Computed values

At the DFT (LDA) level, Sn₂Si₃ in Imm2, orthorhombic shows a unit cell volume of 500.2 Å³ and a number of atoms in the cell of 20. According to DFT (r2SCAN), TaNb₂P₃ in Cm, monoclinic has a unit cell volume of 381.4 Å³, a number of formula units Z of 4 and a volume per atom of 15.89 Å³. At the DFT (PBEsol) level, TaNb₄N₅ in R3̄m, rhombohedral shows a volume of the unit cell (hexagonal axes) of 315.0 Å³ and a number of atoms in the cell of 30. According to PET-MAD-S 1.6 (machine-learned potential), rock-salt LaN in Fm-3m has a cell volume of 143.4 Å³ and a number of atoms in the cell of 8. According to DFT (PBE), alpha-cristobalite GaPO₄ has a unit cell volume (Z = 4) of 360.7 Å³. According to DFT (r2SCAN), Ag₂Se in Pnma, orthorhombic has a conventional cell volume of 244.8 Å³, a number of formula units Z of 4 and a volume per atom of 20.40 Å³. At the r²SCAN0 level, Sr2MgBi2 in Cmc21 shows a unit cell volume of 712.9 Å³, a number of atoms in the cell of 20 and a volume per atom of 35.65 Å³. At the DFT (PBEsol) level, Sc₄Se₃S in Pm3̄m, cubic shows a unit cell volume (8 atoms) of 151.8 Å³ and a volume per atom of 18.98 Å³. At the DFT (PBEsol) level, PbNi₂O₃ in Cmmm, orthorhombic (remark: doubtful) shows a cell volume of 159.7 Å³ and a number of atoms in the cell of 12. At the DFT (PBEsol) level, AlBN₂ in P4̄m2, tetragonal shows a unit cell volume (Z = 2) of 64.14 Å³. According to DFT (PBEsol), rock-salt SnAs in Fm3̄m, cubic has a volume of the conventional unit cell (8 atoms) of 186.7 Å³ and a volume per atom of 23.34 Å³. According to DFT (r2SCAN), Be₅CdTe₆ in P31m, trigonal has a conventional cell volume (12 atoms) of 293.2 Å³. According to DFT (r2SCAN), Mg₃NiO₄ in R3̄m, rhombohedral has a volume of the unit cell (hexagonal axes, Z = 3) of 221.5 Å³. At the DFT (r2SCAN) level, Nb₅Si₃ in I4/mcm, tetragonal shows a cell volume of 511.4 Å³ and a number of atoms in the cell of 32. At the r²SCAN+rVV10 level, AuNbO₂Br₄ in I4/m, tetragonal shows a cell volume of 388.0 Å³ and a number of formula units Z of 2. According to r²SCAN+rVV10, Ge₂SeS in P2₁/m, monoclinic has a unit-cell volume of 178.9 Å³ and a number of formula units Z of 2.